Calculated properties

Q: What does hybrid DFT (HSE06) give for TiTa2Mn in P4/mmm?
A: The formation energy from the elements is 0.24 eV per atom.